DFT results

* CsAgMnBr4 (space group P21/m): r2SCAN+U+rVV10 largest sphere-integrated spin magnetisation 4.38 μB